DFT results

| crystal | space group | theory | calculated band gap [eV] |
|---|---|---|---|
| CrIr₂ | Cmcm, no. 63 | HSE06 | 0.00 |